{"formula": "RbYIn2I6", "sg": "R3", "xc": "DFT-r2SCAN", "elastic modulus C33 [GPa]": 11.28, "elastic modulus C44 [GPa]": 4.60, "Poisson's ratio (Voigt–Reuss–Hill average)": 0.422, "longitudinal wave speed c_L in a polycrystal [km s⁻¹]": 1.833, "polycrystalline transverse sound velocity [km s⁻¹]": 0.672, "Debye temperature from elastic constants [K]": 62.35}